DFT results

At the r2SCAN + SOC level, RbV(SO$_{4}$)$_{2}$ (R-3) shows a spin magnetization μ₀M of 0.14 T.
At the r2SCAN + SOC level, Rb3V2Br9 (P63/mmc) shows a spin magnetization μ₀M of 0.11 T.
According to r2SCAN + SOC, HfCoRu2C (P4/mmm) has a spin magnetization μ₀M of 0.21 T.
At the r2SCAN + SOC level, Ni$_{6}$SbSe$_{2}$ (I4mm) shows a spin magnetization μ₀M of 0.08 T.
According to r2SCAN + SOC, TiFe5 (Cmmm) has a spin magnetization μ₀M of 1.67 T.
At the r2SCAN + SOC level, Co2PdPtSi2 (P4mm) shows a spin magnetization μ₀M of 0.07 T.
According to r2SCAN + SOC, Ba$_{2}$Ag$_{2}$F$_{7}$ (C2/m) has a spin magnetization μ₀M of 0.06 T.
At the r2SCAN + SOC level, Ni$_{3}$Pt$_{13}$ (Amm2) shows a spin magnetization μ₀M of 0.34 T.